| Crystal | Symmetry | System | Theory | Remark | Result |
|---|---|---|---|---|---|
| V4I3Br5 | Cm | - | PBEsol+DMFT | not the ground state | largest lasting moment of a d shell in the paramagnet 3.005 μB; largest instantaneous moment of a d shell 3.095 μB |
| MnAlO3 | R-3 | - | PBEsol+DMFT | not the ground state | largest lasting moment of a d shell in the paramagnet 3.892 μB; largest instantaneous moment of a d shell 3.966 μB |
| Co3Cu | I4/mmm | - | PBEsol+DMFT | - | largest lasting moment of a d shell in the paramagnet 1.085 μB; largest instantaneous moment of a d shell 1.685 μB; mass enhancement of the quasiparticles 3.095 |
| La3CuNi | Cmcm | - | PBEsol+DMFT | - | largest lasting moment of a d shell in the paramagnet 0.113 μB; largest instantaneous moment of a d shell 1.035 μB; mass enhancement of the quasiparticles 1.092 |
| Ta2Mo3 | I4/mmm | - | PBEsol+DMFT | - | largest lasting moment of a d shell in the paramagnet 0.063 μB; largest instantaneous moment of a d shell 1.739 μB; mass enhancement of the quasiparticles 1.064 |
| Ba2CrSbO6 | C2/m | in the Sr2CrSbO6 lattice | PBEsol+DMFT | - | largest lasting moment of a d shell in the paramagnet 2.918 μB; largest instantaneous moment of a d shell 3.054 μB |
| TiAl3-type Pd3In | - | +3.6% [100]/[001] shear strain | PBEsol+DMFT | - | largest lasting moment of a d shell in the paramagnet 0.016 μB; largest instantaneous moment of a d shell 0.683 μB; mass enhancement of the quasiparticles 1.042 |
| ZrVSi2O7 | C2 | - | PBEsol+DMFT | - | largest lasting moment of a d shell in the paramagnet 2.943 μB; largest instantaneous moment of a d shell 3.009 μB |
| Fe7Co | I4/mmm | neutral Co monovacancy, 32-atom simulation cell | PBEsol+DMFT | - | largest lasting moment of a d shell in the paramagnet 2.092 μB; largest instantaneous moment of a d shell 2.532 μB |
| Cd6Rh2Pt | P-3m1 | - | PBEsol+DMFT | - | largest lasting moment of a d shell in the paramagnet 0.059 μB; largest instantaneous moment of a d shell 1.016 μB; mass enhancement of the quasiparticles 1.087 |
| Hf3CrAl3Ge2 | P31m | neutral Hf monovacancy, 27-atom simulation cell | PBEsol+DMFT | - | largest lasting moment of a d shell in the paramagnet 2.300 μB; largest instantaneous moment of a d shell 2.839 μB |
| Pd9Ni2Au | P4/mmm | - | PBEsol+DMFT | - | largest lasting moment of a d shell in the paramagnet 0.837 μB; largest instantaneous moment of a d shell 1.054 μB |
| FeRh2In | Pm-3m | - | PBEsol+DMFT | - | largest lasting moment of a d shell in the paramagnet 3.012 μB; largest instantaneous moment of a d shell 3.148 μB |
| InCuFe2S4 | I-42m | - | PBEsol+DMFT | - | largest lasting moment of a d shell in the paramagnet 2.922 μB; largest instantaneous moment of a d shell 3.059 μB |
| L12 NbRh3 | - | - | PBEsol+DMFT | - | largest lasting moment of a d shell in the paramagnet 0.033 μB; largest instantaneous moment of a d shell 1.704 μB; mass enhancement of the quasiparticles 1.149 |
| Co3N | P6322 | -1.5% biaxial strain in the (11-20) plane, other dimensions held | PBEsol+DMFT | - | largest lasting moment of a d shell in the paramagnet 0.465 μB; largest instantaneous moment of a d shell 1.536 μB; mass enhancement of the quasiparticles 1.949 |
| VFeRhPt | Pmmm | [001] axis strained by +1%, remaining dimensions unchanged | PBEsol+DMFT | - | largest lasting moment of a d shell in the paramagnet 1.797 μB; largest instantaneous moment of a d shell 2.412 μB; mass enhancement of the quasiparticles 2.950 |
| Sc3Fe2RuSi3 | Amm2 | - | PBEsol+DMFT | - | largest lasting moment of a d shell in the paramagnet 0.410 μB; largest instantaneous moment of a d shell 1.762 μB; mass enhancement of the quasiparticles 1.525 |
| BaCrSeO6 | C2 | neutral Ne in an interstitial position, 27-atom simulation cell | PBEsol+DMFT | - | largest lasting moment of a d shell in the paramagnet 1.994 μB; largest instantaneous moment of a d shell 2.349 μB |
| MnFeNi4GaSi | P4mm | 2 + 2 superlattice | PBEsol+DMFT | - | largest lasting moment of a d shell in the paramagnet 3.324 μB; largest instantaneous moment of a d shell 3.515 μB |
| CoNi4Al5 | P3m1 | under 4 GPa pressure | PBEsol+DMFT | - | largest lasting moment of a d shell in the paramagnet 0.506 μB; largest instantaneous moment of a d shell 1.491 μB; mass enhancement of the quasiparticles 1.548 |
| dimolybdenum carbide | P-3m1 | - | PBEsol+DMFT | - | largest lasting moment of a d shell in the paramagnet 0.078 μB; largest instantaneous moment of a d shell 1.748 μB; mass enhancement of the quasiparticles 1.103 |
| HCrO2 | Cc | neutral O monovacancy (site 2 of 2), 32-atom simulation cell | PBEsol+DMFT | - | largest lasting moment of a d shell in the paramagnet 3.743 μB; largest instantaneous moment of a d shell 3.830 μB |
| Co2Ni3Ag | P4/mmm | under biaxial strain of +0.75% in the (001) plane | PBEsol+DMFT | - | largest lasting moment of a d shell in the paramagnet 1.324 μB; largest instantaneous moment of a d shell 1.764 μB; mass enhancement of the quasiparticles 3.220 |
| Ta4Ti2C3 | P31m | - | PBEsol+DMFT | - | largest lasting moment of a d shell in the paramagnet 0.118 μB; largest instantaneous moment of a d shell 1.537 μB; mass enhancement of the quasiparticles 1.042 |
| TiAu2 | I4/mmm | under biaxial strain of -1.2% in the (100) plane | PBEsol+DMFT | - | largest lasting moment of a d shell in the paramagnet 0.406 μB; largest instantaneous moment of a d shell 1.685 μB; mass enhancement of the quasiparticles 1.481 |
| Ag2CrO2 | - | slab cut parallel to the (10-10) plane, approx. thickness 10 Å, Cu instead of the outermost Ag | PBEsol+DMFT | - | largest lasting moment of a d shell in the paramagnet 2.881 μB; largest instantaneous moment of a d shell 3.038 μB |
| Fe4PtNi | - | slab cut parallel to the (110) plane, approximately 8 Å thick, indexed in the ordered unit cell, with Ru on the outermost Fe sites | PBEsol+DMFT | - | largest lasting moment of a d shell in the paramagnet 1.958 μB; largest instantaneous moment of a d shell 2.475 μB; mass enhancement of the quasiparticles 2.893 |
| ScNb4Fe5 | P4/mmm | -1.2% [100] uniaxial strain | PBEsol+DMFT | - | largest lasting moment of a d shell in the paramagnet 0.960 μB; largest instantaneous moment of a d shell 1.908 μB; mass enhancement of the quasiparticles 2.088 |
| WV2CN2 | Fmmm | in the CrV2CN2 lattice | PBEsol+DMFT | - | largest lasting moment of a d shell in the paramagnet 0.427 μB; largest instantaneous moment of a d shell 1.784 μB; mass enhancement of the quasiparticles 1.468 |
| Nb8CN3 | P-3m1 | - | PBEsol+DMFT | - | largest lasting moment of a d shell in the paramagnet 0.090 μB; largest instantaneous moment of a d shell 1.684 μB |
| LiTiPtIn | F-43m | - | PBEsol+DMFT | - | largest lasting moment of a d shell in the paramagnet 0.000 μB; largest instantaneous moment of a d shell 1.643 μB |